Calculated properties

1. La$_{3}$OSn (space group Pm-3m): r2SCAN meta-GGA superconducting pairing gap 0.66 meV, relative width of the superconducting gap distribution 28 %, London penetration depth λ$_{L}$ 56 nm, coherence length in the superconducting state 89 nm, phonon-enhanced Sommerfeld coefficient 19 mJ/(K² mol of formula units), electronic density of states N(E$_{F}$) for both spin directions 0.89 per eV per atom